Within DFT (r2SCAN), Rh8SnGe2 in Immm is found to have an atomic volume of 14.7 A^3/atom.

F on Te's site in Mg2TeSe in Cm (site 2a at 0.43 0 0.8) was studied in hybrid DFT (HSE06), where its trap level Et − Ev (+/0) equals 2.46 eV, its trap depth Ec − Et (+/0) equals 0.55 eV, its trap level Et − Ev (0/-) equals 2.48 eV and its trap depth Ec − Et (0/-) equals 0.53 eV.

Within PET-OMAD-S (machine-learned potential), tetragonal InAl₄N₃As₂ in I-4m2 is found to have a lowest optical phonon frequency at Γ (imaginary shown as negative) of 96.67 1/cm.

Within DFT (r2SCAN), tetragonal Li₂SrCl₄ in I-42d is found to have a bulk modulus B0 of 28 GPa.

Within SOGGA11, PtNi3 in R-3m is found to have a near-Fermi-level density of states (DOS, window half-width ≈ 0.4 eV) of 1.677 states/eV per atom, a DOS spin polarization near EF of -53.98 % and a largest atomic spin magnetic moment of 0.710 Bohr magnetons.

C15 TaCo2 in Fd-3m was studied in WC, where its net magnetic moment μ equals 0.23 Bohr magnetons per atom.

Within DFT (r2SCAN), Sr2Pt2Ag in Immm is found to have a lightness in the CIE L*a*b* color space of 72, a CIE 1976 a* coordinate of -2, a yellowness (b*) of 3 and a chroma C* of 3.

Within DFT (r2SCAN), hexagonal AcAgO₂ in P6₃/mmc is found to have a me* of 0.66 m_0.

cubic Ag₃ZrF₈ in Pm-3m was studied in hybrid DFT (HSE06), where its theoretical Eg (one spin channel) equals 5.09 eV.

Within r2SCAN+rVV10, SnGeSe glass (atomic ratio Sn:Ge:Se = 12:16:72) (remark: a learned potential made the glass) is found to have a clamped-ion relative permittivity of 6.78 and a static relative permittivity of 10.1.

rhombohedral ZnNi₄O₈ in R-3m was studied in r2SCAN+U, where its bulk modulus B0 equals 126 GPa.

Cs3K2AgSb2 in R-3m was studied in r2SCAN+rVV10, where its ΔE_hull equals 0.0 meV atom⁻¹, its cohesive energy Ec equals 2.18 eV atom⁻¹, its ρ equals 4.25 g cm⁻³ and its heat of formation with spin-orbit effects included equals -0.564 eV atom⁻¹.